Computed values

Task: estimate the r²SCAN result for tetragonal BeIn2Se4 [I-42m].
Answer: volume 26.1 Å³/atom